We ran G₀W₀@r²SCAN on Bi(N3)3 in P-1 and found that its quasi-particle gap from single-shot GW is 3.96 eV.